Crystal  Space group  Functional  Largest spin moment within a sphere [μB]
FePPd5  P4/mmm, No. 123  r2SCAN  3.64